Compound	Symmetry	Theory	Result
4H-gold	-	DFT (PBEsol)	unit cell volume 67.87 Å³; number of atoms in the cell 4
Sc5Ga3N8	C222	DFT (PBEsol)	volume of the conventional unit cell 339.9 Å³; number of atoms in the cell 32; volume per atom 10.62 Å³
NbFeCo<sub>2</sub>	Fm-3m	DFT (r2SCAN)	unit cell volume (16 atoms) 209.3 Å³; volume per atom 13.08 Å³
ordered Sc<sub>0.4</sub>In<sub>0.4</sub>Ga<sub>0.2</sub>N	R3m	DFT (PBEsol)	volume of the conventional unit cell (hexagonal axes) 340.6 Å³; number of atoms in the cell 30; volume per atom 11.35 Å³
Pt4CoCuAl6	I4/mmm	DFT (PBEsol)	unit-cell volume 326.3 Å³; number of formula units Z 2; volume per atom 13.60 Å³
SiGe	P-6m2	DFT (LDA)	unit cell volume 83.65 Å³; number of formula units Z 2
ordered In<sub>0.5</sub>Al<sub>0.5</sub>N	P3m1	DFT (PBEsol)	cell volume (4 atoms) 51.45 Å³
Y<sub>2</sub>UPuP<sub>4</sub>	P2/m	DFT (r2SCAN)	cell volume (Z = 1) 185.8 Å³
Sc2PBr	P4/mmm	DFT (PBE)	unit cell volume (Z = 1) 75.61 Å³
NbPOCl8	Pnma	r2SCAN+rVV10	unit cell volume (44 atoms) 1127 Å³; volume per atom 25.61 Å³
strontium hexaboride	Pm-3m	revTPSS	unit-cell volume 72.94 Å³; number of formula units Z 1
vaterite lutetium borate	C2/c	r2SCAN0	volume of the unit cell 620.4 Å³; number of atoms in the cell 60
W<sub>2</sub>Mo	I4/mmm	PBE+SOC	unit cell volume (6 atoms) 95.45 Å³
Pb<sub>2</sub>CdO<sub>2</sub>I<sub>2</sub>	C2/m	DFT (LDA)	cell volume V 336.1 Å³; number of atoms in the cell 14
YSbO<sub>4</sub>	P2/c	DFT (r2SCAN)	conventional cell volume (Z = 2) 151.4 Å³
Er<sub>4</sub>Ni<sub>3</sub>Si	Pmm2	DFT (r2SCAN)	cell volume (8 atoms) 158.2 Å³; volume per atom 19.77 Å³